Computed values

We ran PET-OMAD-S (machine-learned potential) on WMoRu4Ir2 in Amm2, No. 38 and found that its shear modulus (Hill average) is 172.3 GPa, its Young's modulus (Hill average) is 437.9 GPa, its Poisson's ratio (Hill average) is 0.270, its longitudinal speed of sound in a polycrystal is 5.870 km/s, its transverse speed of sound in a polycrystal is 3.292 km/s and its elastic Debye temperature is 453.2 K.

When C18H38Cl4CrO4Zn2 in P-1, No. 2 is calculated with r2SCAN+rVV10, the elastic constant (C44) is 5.7 GPa, the elastic constant (C55) is 7.0 GPa, the elastic constant (C66) is 9.7 GPa, the elastic constant (C14) is -1.1 GPa, the elastic constant (C15) is 0.4 GPa and the elastic constant (C16) is 3.7 GPa.

We ran r2SCAN with HSE06 band edges on a C atom occupying an O lattice site in Ge2ON2 in Cmc2_1, No. 36 (reservoirs: phases into which the host would decompose) (remark: further charges may be stable) and found that its formation energy with Fermi level at valence band top (charge -2) is 11.74 eV.

We ran r²SCAN on Sb2O(SO4)2 in P4_12_12, No. 92 and found that its shear modulus is 17 GPa and its Young's modulus is 39 GPa.

We ran r²SCAN on a pair made of a Sn atom occupying a Ga lattice site and a Cl atom occupying an O lattice site in β-gallium(III) oxide and found that its binding energy (positive if they attract) (Cl_O(+1) + Sn_Ga(+1) → Cl_O–Sn_Ga(+2)) is -0.86 eV.

When the Al2BiAs(101) surface in I-42d, No. 122 (terminated by a half layer of Al, with Bi beneath) is calculated with r2SCAN+rVV10, the outer atoms move out from slab middle (Al) is -1.94 Å.

When C on Al's site next to a vacancy of Al in α-Al2O3 in R-3c is calculated with r²SCAN (remark: v_Al can rearrange into a lower defect), the binding energy (positive if they attract) (C_Al(+1) + v_Al(0) → C_Al–v_Al(+1)) is 1.67 eV, the binding energy (positive if they attract) (C_Al(+1) + v_Al(-1) → C_Al–v_Al(0)) is 2.04 eV, the binding energy (positive if they attract) (C_Al(+1) + v_Al(-2) → C_Al–v_Al(-1)) is 2.24 eV and the binding energy (positive if they attract) (C_Al(+1) + v_Al(-3) → C_Al–v_Al(-2)) is 2.38 eV.

When Fm-3m SrF2(111) on I-42m Cu2HgSiTe4(110) is calculated with r2SCAN+rVV10, the work of separation is 0.263 J/m², the shortest distance across is 2.00 Å and the interface dipole is -0.868 eV.

We ran r²SCAN on lithium iodide (LiI) in Fm-3m, No. 225 and found that its cohesive energy is 2.78 eV per atom. Measurements on LiI (Fm-3m) find a cohesive energy of 544 kJ/mol (sum over several changes of state).

When Ti2WO6 in C2/m, No. 12 is calculated with r2SCAN+U, the mean phonon frequency (Ti) is 292 cm-1, the mean phonon frequency (W) is 166 cm-1 and the mean phonon frequency (O) is 441 cm-1.

We ran PBEsol on BeCdHgTe3 in Cm, No. 8 and found that its volume is 29.7 Å³/atom.

When neutral Ar in an interstitial position in CdIn2GeN4 in I-42m, No. 121 (periodic cell with 32 atoms) is calculated with HSE06, the computed widest gap near the Fermi level is 0.393 eV and the computed gap between filled and empty levels is 0.178 eV.